{"formula": "Nb₂B₃", "sg": "Cmcm", "case": "dilute scandium-for-niobium substitution (Sc_Nb)", "xc": "r²SCAN", "solution energy at the solubility limit [eV]": 0.15, "ΔV [Å³ per solute atom]": 1.1}
{"formula": "ThRu₂Si₂", "sg": "I4/mmm", "case": "dilute As impurity", "xc": "r²SCAN", "remark": "it replaces Si", "solution energy at the solubility limit [eV]": -0.14, "ΔV [Å³ per solute atom]": 1.4}
{"formula": "ditungsten carbide", "sg": "P3̄1m", "case": "dilute scandium-for-tungsten substitution (Sc_W)", "xc": "r²SCAN", "solution energy at the solubility limit [eV]": -0.38, "ΔV [Å³ per solute atom]": 2.8}
{"formula": "NiAs-type platinum monobismuthide", "case": "dilute Mo impurity", "xc": "r²SCAN", "remark": "it replaces Bi", "solution energy at the solubility limit [eV]": 2.22, "ΔV [Å³ per solute atom]": -9.0, "impurity moment μ_imp [Bohr magnetons]": 1.4}
{"formula": "WC-type molybdenum mononitride", "sg": "P6̄m2", "case": "dilute Pt impurity", "xc": "r²SCAN", "remark": "it replaces Mo", "solution energy at the solubility limit [eV]": 3.43, "ΔV [Å³ per solute atom]": 4.1}
{"formula": "Nb4AlC3", "sg": "P63/mmc", "case": "dilute S solute", "xc": "r²SCAN", "remark": "it replaces C", "solution energy at the solubility limit [eV]": 2.17, "ΔV [Å³ per solute atom]": 10.9}
{"formula": "Mn₂CoAl", "sg": "F4̄3m", "case": "dilute Se impurity", "xc": "r²SCAN", "remark": "it replaces Al", "solution energy at the solubility limit [eV]": 3.10, "ΔV [Å³ per solute atom]": 3.0, "impurity moment μ_imp [Bohr magnetons]": 0.1}
{"formula": "Ta₄C₃N", "sg": "Pm3̄m", "case": "dilute Cu impurity", "xc": "r²SCAN", "remark": "it replaces Ta", "solution energy at the solubility limit [eV]": 1.36, "ΔV [Å³ per solute atom]": -0.8, "maximum binding energy between the solute and a neighbouring vacancy [eV]": 0.50}
{"formula": "Hf6CO", "sg": "P-31c", "case": "dilute Si solute", "xc": "r²SCAN", "remark": "it replaces O", "solution energy at the solubility limit [eV]": 3.00, "ΔV [Å³ per solute atom]": 17.4}
{"formula": "L21 ScPd₂Ga", "case": "dilute Si impurity", "xc": "r²SCAN", "remark": "it replaces Ga", "solution energy at the solubility limit [eV]": 0.54, "ΔV [Å³ per solute atom]": -2.1}
{"formula": "Zr₃Zn₃N", "sg": "Fd3̄m", "case": "dilute Si impurity", "xc": "r²SCAN", "remark": "it replaces Zn", "solution energy at the solubility limit [eV]": 0.56, "ΔV [Å³ per solute atom]": -0.8}
{"formula": "MnP-type nickel monosilicide", "sg": "Pnma", "case": "dilute Sr impurity", "xc": "r²SCAN", "remark": "it replaces Si", "solution energy at the solubility limit [eV]": 3.97, "ΔV [Å³ per solute atom]": 17.1}